DFT results

ScRhIrZn in F$\bar{4}$3m by r²SCAN -> unscreened free-carrier plasma energy ħω_p 6.07 eV, lowest plasmon frequency 13.99 eV, localised surface plasmon Q factor (−ε$_1$/ε$_2$) for 633 nm light 0.16, solar absorptance of an opaque sample 41 %, daylight transmittance of a 10 nm film 27 %, average interband ε₂ between 800 and 2500 nm 20